Crystal, Symmetry, Method, Largest harvesting figure [GPa]
C6H15NO8, P2_1, r2SCAN+rVV10 and r2SCAN, 0.37